La$_{2}$O$_{2}$Te (I4/mmm, tetragonal) by r²SCAN => unit-cell volume 224.6 Å³, number of formula units Z 2
La$_{2}$PdPtGa$_{2}$N$_{2}$ (P2$_{1}$/m, monoclinic) by GGA-PBEsol => unit cell volume 275.0 Å³, number of atoms in the cell 16
ScCuS$_{2}$ (P-42$_{1}$m, tetragonal) by HSE => unit cell volume 142.3 Å³, number of formula units Z 2, volume per atom 17.79 Å³
Sr$_{2}$Zn$_{2}$Br (P6$_{3}$/mmc, hexagonal) by r2SCAN+rVV10 => volume of the unit cell (Z = 2) 287.1 Å³, volume per atom 28.71 Å³
Pt$_{3}$P$_{2}$S$_{8}$ (P-3m1, trigonal) by r2SCAN+rVV10 => unit cell volume (Z = 1) 307.4 Å³
OsOBr$_{2}$ (Immm, orthorhombic) by r2SCAN+rVV10 => cell volume 166.1 Å³, number of atoms in the cell 8
Cu$_{2}$HgSe$_{2}$S (Cmc2$_{1}$, orthorhombic) by r²SCAN => unit cell volume 522.7 Å³, number of formula units Z 4, volume per atom 21.78 Å³
KPb$_{2}$BiCl$_{8}$ (P2/m, monoclinic) by r2SCAN+rVV10 => unit-cell volume (12 atoms) 379.3 Å³
LaY5Al4 (P4/mmm) by GGA-PBEsol => volume of the conventional unit cell 247.1 Å³, number of atoms in the cell 10, volume per atom 24.71 Å³
GaYAs2 (P3m1) by MACE-MPA-0 (machine-learned potential) => unit cell volume 114.8 Å³, number of formula units Z 1, volume per atom 28.71 Å³
Ca2SnTe3 (P-3m1) by GGA-PBEsol (remark: doubtful: it relaxed to a cell whose proportions differ from the given one's by over 8%) => unit cell volume 188.7 Å³, number of atoms in the cell 6
chalcopyrite AgGaS$_{2}$ by DFT-LDA => unit cell volume 328.5 Å³, number of atoms in the cell 16
BaSrLaNbO$_{6}$ (Cm, monoclinic) by r²SCAN => unit cell volume (Z = 2) 313.6 Å³
LiFeCl$_{4}$ (P2$_{1}$/c, monoclinic) by r2SCAN+U+rVV10 => cell volume 561.6 Å³, number of formula units Z 4, volume per atom 23.40 Å³
hexagonal diamond Si (P6$_{3}$/mmc, hexagonal) by AM05 => volume of the unit cell (4 atoms) 80.24 Å³
SnGeO4 (I41md) by optB88-vdW => unit-cell volume (24 atoms) 270.3 Å³
SnGeSSe$_{3}$ (P3m1, trigonal) by revPBE+D3(BJ) (remark: doubtful: it relaxed to a cell whose proportions differ from the given one's by over 8%) => conventional cell volume 135.0 Å³, number of formula units Z 1
KNa$_{4}$I$_{5}$ (Immm, orthorhombic) by HSE => volume of the conventional unit cell 730.0 Å³, number of atoms in the cell 20
CrO$_{2}$Cl$_{2}$ (P2$_{1}$, monoclinic) by r2SCAN+rVV10 => volume of the conventional unit cell 204.7 Å³, number of formula units Z 2
Pb5C2Ge3 (Cm) by HSE => unit cell volume 514.3 Å³, number of atoms in the cell 20
YRh$_{2}$Si$_{2}$ (I4/mmm, tetragonal) by r²SCAN => cell volume 162.5 Å³, number of formula units Z 2
Nb$_{4}$MoSi$_{3}$ (I4/mcm, tetragonal) by r²SCAN => conventional cell volume (Z = 4) 499.2 Å³
CsAlSe2 (Ama2) by r2SCAN+D3(BJ)-ATM => unit cell volume 600.3 Å³, number of atoms in the cell 16, volume per atom 37.52 Å³
V$_{2}$CdC (P-3m1, trigonal) by r²SCAN => conventional cell volume (Z = 4) 213.9 Å³
WC-type ZrS (P-6m2, hexagonal) by GGA-PBEsol => cell volume V (Z = 1) 34.60 Å³, volume per atom 17.30 Å³
Cd$_{3}$Zn$_{3}$SSe$_{5}$ (P3m1, trigonal) by MACE-MPA-0+D3(BJ) (machine-learned potential) => volume of the unit cell 301.9 Å³, number of formula units Z 1
K$_{2}$TaBiO$_{6}$ (Fm-3m, cubic) by GGA-PBEsol => unit cell volume (40 atoms) 540.4 Å³, volume per atom 13.51 Å³
RuCoNiPdSi$_{8}$ (R3m, rhombohedral) by r2SCAN+rVV10 => volume of the unit cell (hexagonal axes, 36 atoms) 500.0 Å³, volume per atom 13.89 Å³
Pd$_{4}$Cu (I4/m, tetragonal) by MACE-MPA-0 (machine-learned potential) => unit cell volume 148.9 Å³, number of formula units Z 2
ScRu$_{4}$Si$_{3}$ (R-3m, rhombohedral) by r²SCAN => unit cell volume (hexagonal axes, 24 atoms) 315.1 Å³
CoMnO4 (C2/c) by r2SCAN+U => volume of the conventional unit cell 253.4 Å³, number of formula units Z 4
α-MgAgSb by r²SCAN => conventional cell volume (Z = 16) 1077 Å³